Computed values

ZnCd₃S₃Se (space group P3m1, trigonal)
functional: Stillinger-Weber (force field)
unit cell volume: 192.6 Å³
number of formula units Z: 1
volume per atom: 24.07 Å³

HgPt₂Se₃ (space group P3̄m1, trigonal)
functional: r2SCAN
unit cell volume (Z = 2): 259.3 Å³

TaRu2Be (space group Fm-3m)
functional: r2SCAN
conventional cell volume: 216.5 Å³
number of formula units Z: 4
volume per atom: 13.53 Å³

rock salt YN
functional: PBE
conventional cell volume (8 atoms): 118.1 Å³

Y4RuCu2Zn (space group R-3m)
functional: r2SCAN
unit cell volume (hexagonal axes): 502.1 Å³
number of atoms in the cell: 24
volume per atom: 20.92 Å³

Sn6CuAg5 (space group R-3)
functional: PET-MAD-S 1.6 (machine-learned potential)
unit-cell volume (hexagonal axes): 810.3 Å³
number of formula units Z: 3

InScGaN₃ (space group Imm2, orthorhombic)
functional: HSE06
conventional cell volume (12 atoms): 133.8 Å³

Al₄Ti₂Ta (space group I4/mmm, tetragonal)
functional: r2SCAN+SOC
unit cell volume: 226.4 Å³
number of formula units Z: 2

Al₂BaSi₄S₁₂ (space group P4/mcc, tetragonal)
functional: r2SCAN+rVV10
unit-cell volume (Z = 2): 1001 Å³

FePS (space group P2₁/c, monoclinic)
functional: r2SCAN
unit cell volume: 158.3 Å³
number of formula units Z: 4
volume per atom: 13.19 Å³

Ir₂LaSi₂ (space group I4/mmm, tetragonal)
functional: MACE-MPA-0 (machine-learned potential)
cell volume V: 177.7 Å³
number of atoms in the cell: 10

CsSiAsTe (space group P4̄3m, cubic)
functional: r2SCAN
cell volume: 824.2 Å³
number of atoms in the cell: 16
volume per atom: 51.51 Å³

NiMoSi (space group F4̄3m, cubic)
functional: PBEsol
cell volume (Z = 4): 170.0 Å³
volume per atom: 14.17 Å³

BaPdGa (space group P4/nmm)
functional: r2SCAN
unit cell volume (Z = 2): 170.0 Å³

SrGeS₃ (space group Pm3̄m, cubic)
functional: WC
cell volume (Z = 1): 107.7 Å³

KTbZnTe3 (space group Cmcm)
functional: r2SCANh
unit cell volume: 806.9 Å³
number of formula units Z: 4

K₂Se (space group Fdd2, orthorhombic)
functional: PBEsol
cell volume (24 atoms): 839.4 Å³

Cs₂SbOF₅ (space group Cm, monoclinic)
functional: r2SCAN+rVV10
volume of the unit cell: 335.5 Å³
number of formula units Z: 2

Ta2MnVPt4 (space group Cmmm)
functional: SevenNet-l3i5 (machine-learned potential)
unit cell volume (16 atoms): 246.6 Å³

W2SnS5Te (space group Cm)
functional: r2SCAN+D3(BJ)
cell volume: 388.8 Å³
number of atoms in the cell: 18

Nb₂TiCN₂ (space group P3m1, trigonal)
functional: PBEsol
cell volume: 61.84 Å³
number of atoms in the cell: 6

SnAlZn₂Ba (space group I4mm, tetragonal)
functional: SevenNet-0 (machine-learned potential)
remark: doubtful: it relaxed to a cell whose proportions differ from the given one's by over 8%
unit cell volume (Z = 2): 247.1 Å³
volume per atom: 24.71 Å³

InSc3O6 (space group Cm)
functional: PBEsol
volume of the unit cell (20 atoms): 245.4 Å³

Cd7In6Si4As16 (space group I-43m)
functional: r2SCAN+rVV10
cell volume V (Z = 2): 1681 Å³